First-principles data

| compound | symmetry | case | functional | result |
|---|---|---|---|---|
| hexagonal MnCoGe | P63/mmc, No. 194 | Rh_{Co} defect, 1 out of 12 | DFT (PBEsol) | density of states within about 0.4 eV of the Fermi level 0.773 states/eV per atom; spin polarisation near the Fermi level -11.63 %; net spin moment of the cell 35 μB; largest spin moment on one atom 2.624 μB |
| tetragonal SrMgNi8Sn4 | I422, No. 97 | - | DFT (r2SCAN) | nearest neighbours (Ni–Ni) 2.45 Å; nearest neighbours (Ni–Sn) 2.53 Å; nearest neighbours (Mg–Ni) 2.93 Å; nearest neighbours (Sr–Ni) 3.07 Å |
| orthorhombic Sr3Au8Ge3 | Pnnm, No. 58 | - | DFT (r2SCAN) | states at Fermi level with spin-orbit coupling 0.30 per eV per atom |
| monoclinic Ba2WO2N2 | C2/m, No. 12 | - | DFT (r2SCAN) | formation energy -1.98 eV/atom |
| monoclinic Rh4SiAs3 | Pm, No. 6 | - | DFT (r2SCAN) | electrons per atom (filled shells, As 4p) 3.3; band centre from the Fermi level (filled shells, As 4p) -4.89 eV |
| monoclinic Na2UHf2Se6 | C2/m, No. 12 | - | r2SCAN+rVV10 | sizes of spin moments (with spin-orbit coupling, U) 2.31 μB; sizes of spin moments (with spin-orbit coupling, Hf) 0.18 μB; net spin moment (with spin-orbit coupling) 3.41 μB per formula unit |
| monoclinic La4Ir2S | C2/m, No. 12 | - | DFT (r2SCAN) | calculated band gap with spin-orbit coupling 0.00 eV |
| tetragonal CaNi2Si2 | I4/mmm, No. 139 | - | DFT (r2SCAN) | formation energy -0.65 eV/atom |
| monoclinic ZrTiSe2Te2 | P2/m, No. 10 | two-dimensional (2D) nanosheet, 1-layer | r2SCAN+D3(BJ) | cleavage energy 0.38 J/m2 |
| rhombohedral Y2MgNi9 | R3m, No. 160 | - | DFT (r2SCAN) | elastic constant (C11) 238 GPa; elastic constant (C12) 113 GPa; elastic constant (C13) 90.7 GPa; elastic constant (C33) 259 GPa; elastic constant (C44) 63.7 GPa; elastic constant (C14) 13.1 GPa |
| Al9CrO12(BO3)2 | P1 | - | r2SCAN+U | hole mass (at 12° from [101]) 5.8 m_e; hole mass (at 9° from [10−1]) 18 m_e |
| orthorhombic K2AgVS4 | Fddd, No. 70 | - | r2SCAN+rVV10 | nearest neighbours (V–S) 2.17 Å; nearest neighbours (Ag–S) 2.50 Å; nearest neighbours (K–S) 3.23 Å |